DFT results

rVV10 gives scandium oxyiodide [C2/m] a unit cell volume of 544.4 Å³ and a number of formula units Z of 8.
DFT-r2SCAN gives B2 ruthenium monosilicide a unit cell volume (2 atoms) of 24.72 Å³.
r2SCAN+rVV10 gives TlTbTe2 [R-3m] a unit cell volume (hexagonal axes) of 412.1 Å³ and a number of atoms in the cell of 12.
r2SCAN+rVV10 gives MgAl2Se4 [I-42m] a unit cell volume of 348.3 Å³, a number of formula units Z of 2 and a volume per atom of 24.88 Å³.
PET-OMAD-S+D3(BJ) (machine-learned potential) predicts that InGaSe$_{2}$ [P$\bar{6}$m2] has a unit cell volume of 201.2 Å³, a number of formula units Z of 2 and a volume per atom of 25.15 Å³.
DFT-r2SCAN predicts that Gd2Ni2Al [Immm] has a unit cell volume (Z = 2) of 189.9 Å³.
r2SCAN+rVV10 gives HfTaSe [P4/nmm] a unit cell volume (6 atoms) of 119.2 Å³.
DFT-r2SCAN predicts that Ti$_{3}$MoCo$_{3}$Al [P$\bar{6}$m2] has a unit cell volume of 109.5 Å³, a number of formula units Z of 1 and a volume per atom of 13.69 Å³.
DFT-PBEsol gives Sc$_{2}$Cu$_{2}$S$_{5}$ [P4$_{2}$/m] a unit cell volume (Z = 2) of 320.3 Å³ and a volume per atom of 17.79 Å³.
r2SCAN+rVV10 predicts that SrAl$_{2}$Te$_{2}$Se$_{2}$ [Cccm] has a unit cell volume of 842.8 Å³, a number of formula units Z of 4 and a volume per atom of 30.10 Å³.
non-SCC DFTB (tight binding) gives silica [P6$_{3}$22] a unit cell volume (12 atoms) of 176.8 Å³.
DFT-PBEsol gives PtAg$_{4}$ [I4/m] a unit cell volume (10 atoms) of 162.2 Å³.
HISS gives Zr$_{3}$PtNiCuAl$_{3}$ [P$\bar{6}$] a unit cell volume of 149.3 Å³, a number of formula units Z of 1 and a volume per atom of 16.59 Å³.
DFT-PBEsol gives YCu$_{3}$Sb$_{2}$ [P$\bar{3}$m1] a unit cell volume of 110.5 Å³ and a number of formula units Z of 1.
DFT-r2SCAN predicts that SmMnB4 [Pbam] has a unit cell volume of 243.8 Å³ and a number of atoms in the cell of 24.
PET-OMat-S+D3(BJ) (machine-learned potential) gives CSe2 [Pbcn] a unit cell volume (12 atoms) of 350.8 Å³.
DFT-HSE06 gives Sc$_{6}$Sn$_{2}$SiTe$_{3}$ [C2/m] a unit cell volume (24 atoms) of 594.6 Å³ and a volume per atom of 24.77 Å³.
PET-OMAD-S (machine-learned potential) gives Ga$_{4}$AlBN$_{6}$ [R3] a unit cell volume (hexagonal axes) of 365.8 Å³ and a number of formula units Z of 3.
DFT-PBEsol predicts that YTl [R$\bar{3}$m] has a unit cell volume (hexagonal axes) of 156.6 Å³, a number of atoms in the cell of 6 and a volume per atom of 26.10 Å³.
PBE+U gives NaNiMn$_{3}$O$_{8}$ [Cm] a unit cell volume of 280.8 Å³ and a number of formula units Z of 2.
rev-vdW-DF2 predicts that monoclinic NbTe2 [C2/m] has a unit cell volume of 492.9 Å³ and a number of formula units Z of 6.
DFT-r2SCAN gives LiLaRhO$_{4}$ [I4/mcm] a unit cell volume of 366.5 Å³ and a number of atoms in the cell of 28.
DFT-r2SCAN predicts that TaGeSi [Fdd2] has a unit cell volume (24 atoms) of 369.6 Å³.
DFT-PBEsol gives MoNi$_{5}$ [P$\bar{6}$2m] a unit cell volume (6 atoms) of 66.48 Å³.
PET-MAD-S 1.6 (machine-learned potential) predicts that Ba3Hf3Al2 [P-4m2] has a unit cell volume of 236.7 Å³ and a number of atoms in the cell of 8.
DFT-r2SCAN gives MoRh6Pt2 [C2/m] a unit cell volume of 255.6 Å³ and a number of atoms in the cell of 18.
DFT-PBE predicts that Co$_{3}$N$_{4}$ [Fd$\bar{3}$m] has a unit cell volume (56 atoms) of 492.6 Å³.
DFT-PBE gives CaAl$_{2}$C$_{2}$ [P2/m] a unit cell volume of 73.97 Å³, a number of atoms in the cell of 5 and a volume per atom of 14.79 Å³.
rigid-ion Morse (force field) gives SnSi$_{2}$O$_{6}$ [C2] a unit cell volume of 266.9 Å³ and a number of formula units Z of 2.
DFT-HSE06 gives HgZnSe$_{2}$ [Pna2$_{1}$] a unit cell volume of 417.4 Å³, a number of formula units Z of 4 and a volume per atom of 26.09 Å³.
MS-PBEl predicts that NbCd$_{2}$ [P6/mmm] has a unit cell volume (3 atoms) of 58.31 Å³.
DFT-r2SCAN gives TiVIr$_{2}$ [P4/mmm] a unit cell volume of 57.52 Å³, a number of atoms in the cell of 4 and a volume per atom of 14.38 Å³.